Computed values

Formula; Space group; Functional; Result
PdPt; P63/mmc; DFT-r2SCAN; unit cell volume (Z = 4) 121.0 Å³
V2CrBC2; Cmcm; DFT-r2SCAN; unit cell volume (Z = 4) 216.0 Å³
CdZnSe2; P-4m2; DFT-r2SCAN; "unit cell volume 102.5 Å³; number of formula units Z 1; volume per atom 25.62 Å³"
AgPt2Cu; Pmmm; SevenNet-0 (machine-learned potential); "unit cell volume 61.83 Å³; number of formula units Z 1"
UPt4Hg; F-43m; DFT-PBE; "unit cell volume 442.8 Å³; number of atoms in the cell 24"
RbLi7O4; P-43m; MACE-MPA-0 (machine-learned potential); "unit cell volume 129.3 Å³; number of atoms in the cell 12"
As4Te3Se3; R3m; r2SCAN+D4; "unit cell volume (hexagonal axes) 774.9 Å³; number of atoms in the cell 30"
ScZrSi2Sb2; P4mm; r2SCAN+SOC; "unit cell volume 123.2 Å³; number of atoms in the cell 6; volume per atom 20.53 Å³"
Rb2Cu(SO4)2·6H2O; P21/c; r2SCAN+U; unit cell volume (62 atoms) 680.1 Å³
CdO (cadmium(II) oxide); P63mc; DFT (LDA); unit cell volume (8 atoms) 126.8 Å³
LuAl3O6; R3; DFT-PBEsol; unit cell volume (hexagonal axes, 30 atoms) 286.6 Å³
CsFeI3; C2/c; r2SCAN+U+rVV10; "unit cell volume 772.4 Å³; number of formula units Z 4"
Si13F42; Pm; DFT-HSE06; "unit cell volume 1116 Å³; number of formula units Z 1"
BaLa5Te8; I-4; DFT-r2SCAN; "unit cell volume (Z = 2) 947.4 Å³; volume per atom 33.83 Å³"
ZrTiSe3Te; Cm; rev-vdW-DF2; unit cell volume (12 atoms) 295.8 Å³
HgSiF6 (mercuric fluorosilicate); R-3; DFT-HSE06; "unit cell volume (hexagonal axes) 322.3 Å³; number of formula units Z 3; volume per atom 13.43 Å³"
Zn4Cu4As3P; I4mm; PET-OMAD-S (machine-learned potential); "unit cell volume 356.4 Å³; number of formula units Z 2; volume per atom 14.85 Å³"
SnGe7Si4; P1; MACE-MPA-0 (machine-learned potential); unit cell volume (12 atoms) 277.7 Å³
Ag2Au; I4/mmm; DFT-PBEsol; unit cell volume (6 atoms) 100.4 Å³
In4ScAlAs2N4; P3m1; DFT-r2SCAN; unit cell volume (12 atoms) 217.0 Å³
FeBiAsS; P4/nmm; SevenNet-l3i5 (machine-learned potential); "unit cell volume 144.6 Å³; number of formula units Z 2"
InBr3 (indium tribromide); C2/m; HSE06+D3; unit cell volume (Z = 4) 483.4 Å³
FeSc2Te4; P2/m; r2SCAN+rVV10; "unit cell volume (Z = 1) 193.2 Å³; volume per atom 27.60 Å³"
Ca3Ag3In8; Immm; DFT-r2SCAN; "unit cell volume (28 atoms) 681.0 Å³; volume per atom 24.32 Å³"